- orthorhombic YSn₃ intermetallic (space group No. 38): DFT-r2SCAN total magnetic moment per formula unit 0.00 μB